| crystal | space group | system | method | redness (a*) | CIE b* | CIELAB chroma C*_ab | solar absorptance α_s (flat surface) [%] | visible light transmittance of a film 10 nm thick [%] | hyperbolic window width ΔE [eV] |
|---|---|---|---|---|---|---|---|---|---|
| RbB4N4 | P-6m2, no. 187 | wavelength: 1550, thickness: 10 | r²SCAN | -2 | 22 | 22 | 61 | 93 | 0.79 |
| Mg3Zr4N7 | I4/mmm, no. 139 | wavelength: 1064, thickness: 10 | GGA-PBEsol | -2 | -9 | 9 | 65 | 72 | 0.44 |